DFT results

compound; space group; method; remark; resistivity from phonons at 300 K (along c) [μΩ cm]
CuNiSr2P2; P-6m2; GGA-PBEsol; doubtful; 1045